Simulation summary

| Crystal | Space group | Case | Method | Result |
|---|---|---|---|---|
| Ca₂PN₃ | Cmce | for T = 300 K | r²SCAN | cubic anharmonic force as a percentage of the harmonic force at classical thermal displacements 14; percentage contribution of four-phonon processes to the scattering of heat-carrying phonons 7; percentage of lattice thermal conductivity from wave-like tunnelling 6 |
| BiMgRuO6 | P-31c | at 600 K | r²SCAN | cubic anharmonic force as a percentage of the harmonic force at classical thermal displacements 20; percentage contribution of four-phonon processes to the scattering of heat-carrying phonons 11; percentage of lattice thermal conductivity from wave-like tunnelling 18 |
| Na₅OsO₆ | C2/m | for T = 300 K | r²SCAN | cubic anharmonic force as a percentage of the harmonic force at classical thermal displacements 20; percentage contribution of four-phonon processes to the scattering of heat-carrying phonons 19; percentage of lattice thermal conductivity from wave-like tunnelling 11 |
| InOCl | Pmmn | at 300 K | r2SCAN+rVV10 | cubic anharmonic force as a percentage of the harmonic force at classical thermal displacements 17; percentage contribution of four-phonon processes to the scattering of heat-carrying phonons 20; percentage of lattice thermal conductivity from wave-like tunnelling 1 |
| CuNiF6 | R-3 | at 300 K | r2SCAN+U | cubic anharmonic force as a percentage of the harmonic force at classical thermal displacements 19; percentage contribution of four-phonon processes to the scattering of heat-carrying phonons 6; percentage of lattice thermal conductivity from wave-like tunnelling 4 |
| LiCa3OsO6 | R-3c | at 300 K | r²SCAN | cubic anharmonic force as a percentage of the harmonic force at classical thermal displacements 16; percentage contribution of four-phonon processes to the scattering of heat-carrying phonons 13; percentage of lattice thermal conductivity from wave-like tunnelling 20 |
| CaMgO2 | Pmmn | at 300 K | r²SCAN | cubic anharmonic force as a percentage of the harmonic force at classical thermal displacements 13; percentage contribution of four-phonon processes to the scattering of heat-carrying phonons 23; percentage of lattice thermal conductivity from wave-like tunnelling 9 |
| CuAu-I In₀.₅Al₀.₅As | - | for T = 600 K | r2SCAN+rVV10 | cubic anharmonic force as a percentage of the harmonic force at classical thermal displacements 24; percentage contribution of four-phonon processes to the scattering of heat-carrying phonons 23; percentage of lattice thermal conductivity from wave-like tunnelling 1 |
| YVF₅ | C2/c | for T = 300 K | r2SCAN+U | cubic anharmonic force as a percentage of the harmonic force at classical thermal displacements 20; percentage contribution of four-phonon processes to the scattering of heat-carrying phonons 22; percentage of lattice thermal conductivity from wave-like tunnelling 16 |
| Ba₃Pt₂O₉ | R-3c | for T = 300 K | r²SCAN | cubic anharmonic force as a percentage of the harmonic force at classical thermal displacements 17; percentage contribution of four-phonon processes to the scattering of heat-carrying phonons 10; percentage of lattice thermal conductivity from wave-like tunnelling 8 |
| Heusler Co2MnGa | Fm-3m | at 600 K | r²SCAN | cubic anharmonic force as a percentage of the harmonic force at classical thermal displacements 20; percentage contribution of four-phonon processes to the scattering of heat-carrying phonons 21; percentage of lattice thermal conductivity from wave-like tunnelling 3 |
| Zn₄MnSe₅ | Cm | for T = 300 K | r²SCAN | cubic anharmonic force as a percentage of the harmonic force at classical thermal displacements 22; percentage contribution of four-phonon processes to the scattering of heat-carrying phonons 17; percentage of lattice thermal conductivity from wave-like tunnelling 1 |
| Mg14NiVO16 | P4/mmm | at 300 K | r2SCAN+U | cubic anharmonic force as a percentage of the harmonic force at classical thermal displacements 13; percentage contribution of four-phonon processes to the scattering of heat-carrying phonons 4 |
| LiHgPO4 | P-421m | at 300 K | r2SCAN+rVV10 | cubic anharmonic force as a percentage of the harmonic force at classical thermal displacements 15; percentage contribution of four-phonon processes to the scattering of heat-carrying phonons 15; percentage of lattice thermal conductivity from wave-like tunnelling 7 |
| ordered Mg₀.₇₅Cd₀.₂₅O | Pmn2₁ | for T = 300 K | r²SCAN | cubic anharmonic force as a percentage of the harmonic force at classical thermal displacements 19; percentage contribution of four-phonon processes to the scattering of heat-carrying phonons 6; percentage of lattice thermal conductivity from wave-like tunnelling 1 |
| Ca₂Hf₃O₈ | C2/m | for T = 600 K | r²SCAN | cubic anharmonic force as a percentage of the harmonic force at classical thermal displacements 21; percentage contribution of four-phonon processes to the scattering of heat-carrying phonons 7; percentage of lattice thermal conductivity from wave-like tunnelling 13 |
| NaBa₃BiO₆ | R-3c | for T = 600 K | r²SCAN | cubic anharmonic force as a percentage of the harmonic force at classical thermal displacements 25; percentage contribution of four-phonon processes to the scattering of heat-carrying phonons 12; percentage of lattice thermal conductivity from wave-like tunnelling 23 |
| β-LiFePO₄ | - | for T = 300 K | r2SCAN+U | cubic anharmonic force as a percentage of the harmonic force at classical thermal displacements 15; percentage contribution of four-phonon processes to the scattering of heat-carrying phonons 8; percentage of lattice thermal conductivity from wave-like tunnelling 6 |
| monoclinic libethenite (Cu₂(PO₄)(OH)) | - | for T = 300 K | r²SCAN | cubic anharmonic force as a percentage of the harmonic force at classical thermal displacements 16 |
| BaCo(SeO₃)₂ | Pnma | for T = 300 K | r2SCAN+U | cubic anharmonic force as a percentage of the harmonic force at classical thermal displacements 17; percentage contribution of four-phonon processes to the scattering of heat-carrying phonons 16; percentage of lattice thermal conductivity from wave-like tunnelling 23 |
| Ba₂AuTe₂F₂ | P-4m2 | for T = 300 K | r2SCAN+rVV10 | cubic anharmonic force as a percentage of the harmonic force at classical thermal displacements 28; percentage contribution of four-phonon processes to the scattering of heat-carrying phonons 9; percentage of lattice thermal conductivity from wave-like tunnelling 5 |
| LaNiB₃O₇ | Cmme | for T = 300 K | r2SCAN+U | cubic anharmonic force as a percentage of the harmonic force at classical thermal displacements 11; percentage contribution of four-phonon processes to the scattering of heat-carrying phonons 6; percentage of lattice thermal conductivity from wave-like tunnelling 5 |
| Ba2YCr3O7 | Pmmm | at 600 K | r2SCAN+U | cubic anharmonic force as a percentage of the harmonic force at classical thermal displacements 22; percentage contribution of four-phonon processes to the scattering of heat-carrying phonons 10; percentage of lattice thermal conductivity from wave-like tunnelling 17 |
| SrCuScS₃ | Cmcm | for T = 600 K | r²SCAN | cubic anharmonic force as a percentage of the harmonic force at classical thermal displacements 29; percentage contribution of four-phonon processes to the scattering of heat-carrying phonons 18; percentage of lattice thermal conductivity from wave-like tunnelling 18 |
| Ni₂Co(PO₄)₂ | P2₁ | for T = 300 K | r2SCAN+U | cubic anharmonic force as a percentage of the harmonic force at classical thermal displacements 14; percentage contribution of four-phonon processes to the scattering of heat-carrying phonons 5; percentage of lattice thermal conductivity from wave-like tunnelling 6 |
| Na4P3 | Cmcm | at 300 K | r²SCAN | cubic anharmonic force as a percentage of the harmonic force at classical thermal displacements 26; percentage contribution of four-phonon processes to the scattering of heat-carrying phonons 12; percentage of lattice thermal conductivity from wave-like tunnelling 17 |
| MgNiMn₃O₈ | R-3m | for T = 300 K | r2SCAN+U | cubic anharmonic force as a percentage of the harmonic force at classical thermal displacements 13; percentage contribution of four-phonon processes to the scattering of heat-carrying phonons 3; percentage of lattice thermal conductivity from wave-like tunnelling 2 |
| La2S3 | Pnma | at 300 K | r2SCAN+rVV10 | cubic anharmonic force as a percentage of the harmonic force at classical thermal displacements 15; percentage contribution of four-phonon processes to the scattering of heat-carrying phonons 4; percentage of lattice thermal conductivity from wave-like tunnelling 7 |
| GaSnO(BO₃) | Pnma | for T = 600 K | r²SCAN | cubic anharmonic force as a percentage of the harmonic force at classical thermal displacements 19; percentage contribution of four-phonon processes to the scattering of heat-carrying phonons 10; percentage of lattice thermal conductivity from wave-like tunnelling 16 |
| FeGa2(PO4)3 | C2 | at 300 K | r2SCAN+U | cubic anharmonic force as a percentage of the harmonic force at classical thermal displacements 14 |
| Nd₂MgTiO₆ | P2₁/c | for T = 300 K | r²SCAN | cubic anharmonic force as a percentage of the harmonic force at classical thermal displacements 14; percentage contribution of four-phonon processes to the scattering of heat-carrying phonons 6; percentage of lattice thermal conductivity from wave-like tunnelling 9 |
| Ba4Ga4SnSe12 | P-421c | at 300 K | r2SCAN+rVV10 | cubic anharmonic force as a percentage of the harmonic force at classical thermal displacements 19; percentage contribution of four-phonon processes to the scattering of heat-carrying phonons 10; percentage of lattice thermal conductivity from wave-like tunnelling 20 |